1. wurtzite-derived beryllium silicon nitride, Si interstitial: HSE06 (-1/0) charge transition level above the VBM 5.30 eV, (-1/0) charge transition level below the CBM 1.20 eV
2. rhombohedral aluminum carbide, H interstitial: HSE06 (-1/+1) charge transition level above the VBM 1.42 eV, (-1/+1) charge transition level below the CBM 0.74 eV
3. Sr2MgBiSb [Cmc21, #36], substitutional C on the Bi site: r2SCAN+rVV10 with HSE06 band edges (remark: further charges may be stable) (-1/0) charge transition level above the VBM 0.35 eV, (-1/0) charge transition level below the CBM 0.83 eV
4. Y2O2Te [I4/mmm], Cl on O's site: HSE06 (0/+1) charge transition level above the VBM 1.60 eV, (0/+1) charge transition level below the CBM 0.05 eV
5. sphalerite-type cadmium selenide, substitutional As on the Se site: HSE06 (0/+1) charge transition level above the VBM 0.03 eV, (0/+1) charge transition level below the CBM 1.50 eV, (-1/0) charge transition level above the VBM 0.74 eV, (-1/0) charge transition level below the CBM 0.78 eV [measured: CdSe (P63mc): defect level above the valence band = 750 meV, or 0.75 eV (for As, acceptor)]
6. HfS2 (hafnium disulfide) [P63/mmc, #194], Hf vacancy defect: r2SCAN+rVV10 with HSE06 band edges (0/+2) charge transition level above the VBM 0.30 eV, (0/+2) charge transition level below the CBM 1.58 eV, (-2/0) charge transition level above the VBM 1.27 eV, (-2/0) charge transition level below the CBM 0.61 eV
7. orthorhombic lanthanum rhodate, O vacancy defect, 8d: 0.2, 0.55, 0.7: HSE06 (0/+1) charge transition level above the VBM 0.11 eV, (0/+1) charge transition level below the CBM 2.02 eV, (-1/0) charge transition level above the VBM 1.20 eV, (-1/0) charge transition level below the CBM 0.93 eV
8. Al2Ge2O7 [C2/c, #15], H interstitial: HSE06 (-1/+1) charge transition level above the VBM 4.53 eV, (-1/+1) charge transition level below the CBM 1.09 eV
9. BaAs2O6 [C2/c], interstitial H: DD-RSH-CAM (-1/+1) charge transition level above the VBM 5.08 eV, (-1/+1) charge transition level below the CBM 2.08 eV
10. α-niobium dioxide, O vacancy defect, 16f site at (0.12, 0.01, 0.26): r2SCAN with HSE06 band edges (remark: further charges may be stable; The perfect crystal gains by a distortion that a defect or a carrier set off in another calculation, so it is probably unstable at 0 K, and these numbers are for the undistorted form) (+1/+2) charge transition level above the VBM 0.50 eV, (+1/+2) charge transition level below the CBM 1.00 eV, (0/+1) charge transition level above the VBM 0.87 eV, (0/+1) charge transition level below the CBM 0.63 eV
11. MgZn4S5 [P3m1, #156], S vacancy defect, site at 0 0 0.13, multiplicity 1, Wyckoff letter a: HSE06 (0/+2) charge transition level above the VBM 1.78 eV, (0/+2) charge transition level below the CBM 1.67 eV, (-1/0) charge transition level above the VBM 3.22 eV, (-1/0) charge transition level below the CBM 0.23 eV, (-2/-1) charge transition level above the VBM 3.44 eV, (-2/-1) charge transition level below the CBM 0.01 eV
12. amorphous HfO2, interstitial C, mean over sites: r²SCAN (remark: the same calculation in HSE06 failed its lab check; a learned potential made the glass) (-3/-1) charge transition level above the VBM 3.14 eV, (-4/-2) charge transition level above the VBM 3.22 eV, (-2/+2) charge transition level above the VBM 2.84 eV, (-4/+2) charge transition level above the VBM 2.97 eV
13. Pb2ZrTiO6 (PZT 50/50) [R3m, #160], substitutional vanadium on the Zr site: HSE06 (0/+1) charge transition level above the VBM 1.75 eV, (0/+1) charge transition level below the CBM 2.15 eV, (-1/0) charge transition level above the VBM 2.23 eV, (-1/0) charge transition level below the CBM 1.67 eV, (-2/-1) charge transition level above the VBM 2.96 eV, (-2/-1) charge transition level below the CBM 0.94 eV
14. Si2N2O (disilicon dinitride oxide) [Cmc21, #36], substitutional F on the O site: PBE0 (-1/+1) charge transition level above the VBM 4.27 eV
15. chalcopyrite CdSiSb2, antisite Sb on the Cd sublattice: r2SCAN+rVV10 with HSE06 band edges (remark: further charges may be stable) (+1/+2) charge transition level above the VBM 0.04 eV, (+1/+2) charge transition level below the CBM 0.90 eV, (-1/+1) charge transition level above the VBM 0.60 eV, (-1/+1) charge transition level below the CBM 0.34 eV
16. Li2O2 (lithium peroxide) [P-62m, #189], H interstitial: HSE06 (remark: further charges may be stable) (-1/+1) charge transition level above the VBM 0.71 eV, (-1/+1) charge transition level below the CBM 3.52 eV